Computed values

- Mo2C (space group Pbcn): LDA unit cell volume (Z = 4) 144.5 Å³, volume per atom 12.04 Å³
- tetragonal Br1 Cl1 La2 O8 Sb4 (space group I4/mmm): PBEsol volume of the unit cell 528.9 Å³, number of formula units Z 2
- tetragonal Ga1 La1 O3 (space group I4/mcm): MACE-MPA-0 (machine-learned potential) volume of the unit cell (Z = 4) 241.7 Å³
- cubic B3 Be7 (space group Im-3m): r2SCAN volume of the conventional unit cell 303.6 Å³, number of formula units Z 4